Calculated properties

- MoRuP (P6̄2m): AM05 volume of the unit cell 119.2 Å³, number of atoms in the cell 9
- Nb₃WS₈ (R3m): HSE06+D3(BJ) unit-cell volume (hexagonal axes, Z = 3) 634.9 Å³, volume per atom 17.64 Å³
- SrMgSn(PO4)2 (P-1): r²SCAN volume of the unit cell (26 atoms) 380.6 Å³
- PbCd₂S₂Se (Cmc2₁): HSE conventional cell volume 704.8 Å³, number of formula units Z 4
- epsilon-copper(I) antimonide (Pmmn): GGA-PBEsol unit-cell volume 114.5 Å³, number of formula units Z 2, volume per atom 14.31 Å³
- HfW₄NbC₆ (P3m1): GGA-PBEsol unit cell volume 128.0 Å³, number of atoms in the cell 12
- Ti₇TaN₈ (Fm3̄m): r²SCAN unit-cell volume (64 atoms) 617.0 Å³
- Sc2RhPuO8 (Cmmm): r2SCAN+U unit cell volume 292.8 Å³, number of atoms in the cell 24, volume per atom 12.20 Å³
- kesterite copper zinc tin selenide (I4̄): GGA-PBE volume of the conventional unit cell 389.4 Å³, number of formula units Z 2, volume per atom 24.34 Å³
- LaNi₂Ge₂ (P4/nmm): r²SCAN volume of the unit cell 170.7 Å³, number of formula units Z 2
- NaGeP (R3m): r2SCAN+rVV10 volume of the unit cell (hexagonal axes, 9 atoms) 192.3 Å³
- HfPtS₂Se₂ (Pm): SevenNet-0+D3(BJ) (machine-learned potential) volume of the conventional unit cell (Z = 1) 122.3 Å³
- CsNiVBr₆ (C2): r2SCAN+U+rVV10 unit cell volume 610.0 Å³, number of atoms in the cell 18, volume per atom 33.89 Å³
- Hf₂Zr₃Ir₃N (Cmcm): r²SCAN unit cell volume (Z = 4) 609.5 Å³, volume per atom 16.93 Å³
- YTaSe₄ (P2/c): PET-OMAD-S (machine-learned potential) unit cell volume 290.2 Å³, number of formula units Z 2, volume per atom 24.18 Å³
- Ti₆Nb₂VZn₃ (Cmmm): SevenNet-l3i5 (machine-learned potential) volume of the unit cell (Z = 2) 391.8 Å³, volume per atom 16.32 Å³
- strontium titanium trioxide (P2₁/m): r²SCAN cell volume (Z = 2) 163.4 Å³
- Nb₂WMo₆ (C2/m): SevenNet-l3i5 (machine-learned potential) unit cell volume (Z = 2) 295.2 Å³
- Mo₂AlGe₃ (P1): r²SCAN unit cell volume (Z = 3) 269.1 Å³
- WMoSi₄ (C2/m): MACE-MPA-0 (machine-learned potential) cell volume 162.4 Å³, number of formula units Z 2, volume per atom 13.53 Å³
- NaCu2TaS4 (Ama2): GGA-PBE conventional cell volume 833.6 Å³, number of formula units Z 4
- PNSe (P3₂): GGA-PBEsol unit-cell volume 165.4 Å³, number of atoms in the cell 9, volume per atom 18.38 Å³
- Ta₄NbTe₄ (I4/m): GGA-PBEsol volume of the conventional unit cell 379.0 Å³, number of formula units Z 2
- Cs₄La₃CeTe₈ (R3̄m): r2SCAN+rVV10 unit cell volume (hexagonal axes) 2049 Å³, number of atoms in the cell 48
- Pb₂CrO₄ (I4/mmm): GGA-PBEsol unit-cell volume 183.6 Å³, number of atoms in the cell 14, volume per atom 13.11 Å³
- matlockite-type bismuth(III) oxyiodide: DFT-LDA cell volume V (6 atoms) 140.0 Å³, volume per atom 23.34 Å³
- scheelite hafnium germanate: r²SCAN unit-cell volume 246.2 Å³, number of formula units Z 4
- Na₃AcOs₂Si₂O₁₂ (Pn3̄): HSE cell volume V (40 atoms) 410.8 Å³
- Ba₃SrSi₂O₈ (P3̄m1): r²SCAN volume of the conventional unit cell (14 atoms) 224.4 Å³, volume per atom 16.03 Å³
- zinc blende SiGe: GGA-PBE volume of the unit cell 175.3 Å³, number of formula units Z 4
- LaNi2C4 (I41/amd): GGA-PBEsol cell volume V (Z = 4) 306.3 Å³
- L12 TaCo₃ (Pm3̄m): GGA-PBE unit cell volume 48.04 Å³, number of formula units Z 1